Zr2PtCu (space group P4/mmm) was studied in PET-OMAD-S (machine-learned potential) (remark: doubtful: it relaxed to a cell whose proportions differ from the given one's by over 8%), where its unit cell volume equals 69.68 Å³, its number of atoms in the cell equals 4 and its volume per atom equals 17.42 Å³.